Crystal	Symmetry	Functional	Remark	Result
SnNH<sub>3</sub>IF	P1	rev-vdW-DF2	-	magnetic moment 0.00 μB/formula unit
Ga<sub>2</sub>LiF<sub>6</sub>	P4<sub>2</sub>/mnm	r²SCAN	-	total magnetic moment 0.00 μB/formula unit
CoMo	Pm-3m	revTPSS	another spin order may be lower	total magnetic moment 2.17 μB/formula unit
NiRhCoAl	Pmmm	r²SCAN	another spin order may be lower	net moment 2.70 μB/formula unit
ReCaO<sub>3</sub>	R-3c	BEEF-vdW	-	magnetic moment 0.00 μB per formula unit
Y<sub>2</sub>SbTe	P4/mmm	r²SCAN	-	total magnetic moment 0.00 μB/formula unit
BiYb<sub>2</sub>Li<sub>5</sub>Sb<sub>2</sub>	I4mm	r2SCAN+rVV10	-	total magnetic moment per formula unit 0.00 μB
CuCaN	P4/mmm	r²SCAN	-	magnetic moment per formula unit 0.00 μB